Ba6Er2Ga4O15 (P2/c) by hybrid DFT (HSE06) (remark: 4f levels left out) => theoretical energy gap 5.24 eV
HoSCl (Pmmn, #59), +1.5% uniaxial strain along [001] by EV93 (remark: doubtful: the cells may be in different spin or electronic states, so their differences needn't come from the stated change) => theoretical energy gap 0.63 eV
FrCm2Cl8 (Cmmm, #65) by hybrid DFT (HSE06) => theoretical energy gap 0.00 eV
Rb2WF7 (Pmn2_1, #31) by hybrid DFT (HSE06) => theoretical energy gap 2.05 eV
FeCoAl2 (Pmma, #51) by DFT (r2SCAN) => theoretical energy gap 0.00 eV
Mg2Tc(BF4)6 (P-1, #2) by hybrid DFT (HSE06) => theoretical energy gap 4.57 eV
rhombohedral Sb2Te3 (R-3m) by hybrid DFT (HSE06) => theoretical energy gap 0.26 eV [lab value: band gap 0.3 eV (tetradymite, 298 K)]
Rh2Ge (Pnma, #62) by hybrid DFT (HSE06) => theoretical energy gap 0.00 eV
Heusler Pd2InMg by hybrid DFT (HSE06) => theoretical energy gap 0.00 eV
Zr2CoCuSn2 (I-42d, #122) by DFT (r2SCAN) => theoretical energy gap 0.49 eV
Ag2GaSbS4 (Pmn2_1, #31) by hybrid DFT (HSE06) => theoretical energy gap 2.02 eV
Rb4RaCl6 (Cmcm, #63) by r²SCAN+rVV10 => theoretical energy gap 5.30 eV
yttrium sesquisulfide (R-3m, #166) by evGW0 => theoretical energy gap 3.95 eV [lab value: Y2S3 (monoclinic, P21/m): band gap 2.58 eV]
Cs3InO3 (P2_1/c, #14) by hybrid DFT (HSE06) => theoretical energy gap 3.76 eV
aluminium niobate (C2/m, #12) by hybrid DFT (HSE06) => theoretical energy gap 4.52 eV
LiZrPtTl (F-43m, #216) by hybrid DFT (HSE06) => theoretical energy gap 1.28 eV